formula  symmetry  system  expt.  functional  surface energy [J/m²]
hcp Cu  P63/mmc  (0001) surface, 6.3 Å film  Cu (Fm-3m): mean surface energy = 1.65 J/m² (solid-vapor)  EAM (force field)  1.2